Simulation summary

DFT-LDA gives Hf4InGaC2 (P-6m2) a volume of the conventional unit cell of 129.5 Å³, a number of formula units Z of 1 and a volume per atom of 16.18 Å³.
r²SCAN+SOC gives SrMgZn2Ga (Imm2) a volume of the conventional unit cell (Z = 2) of 218.7 Å³.
DFT (r2SCAN) gives InGaAl2N4 (Amm2) a volume of the conventional unit cell (16 atoms) of 190.0 Å³.
PET-OMat-S (machine-learned potential) gives In2GaAlP4 (P3m1) a volume of the conventional unit cell of 188.7 Å³ and a number of formula units Z of 1.
DFT (r2SCAN) predicts that the scandium silicide Sc2Si (I4/mmm) has a volume of the conventional unit cell (12 atoms) of 244.4 Å³ and a volume per atom of 20.37 Å³.
DFT (PBE) predicts that LaTiFe4Si4 (C2/m) has a volume of the conventional unit cell of 292.2 Å³, a number of atoms in the cell of 20 and a volume per atom of 14.61 Å³.
r²SCAN+rVV10 predicts that KTa(PO4)2 (C2/m) has a volume of the conventional unit cell (24 atoms) of 346.6 Å³.
hybrid DFT (HSE06) predicts that A15 Nb3Ga (Pm-3n) has a volume of the conventional unit cell of 136.3 Å³, a number of formula units Z of 2 and a volume per atom of 17.04 Å³.
DFT (r2SCAN) gives cubic BaCl2 (Fm-3m) a volume of the conventional unit cell of 395.6 Å³ and a number of atoms in the cell of 12.
DFT (r2SCAN) gives Sc3Ni4Si4 (Immm) a volume of the conventional unit cell (Z = 2) of 310.0 Å³.
DFT (r2SCAN) gives the platinum boride Pt13B2 (P-1) a volume of the conventional unit cell of 228.2 Å³ and a number of formula units Z of 1.
DFT-LDA predicts that CdAlAsO (Pca21) has a volume of the conventional unit cell of 292.6 Å³, a number of formula units Z of 4 and a volume per atom of 18.28 Å³.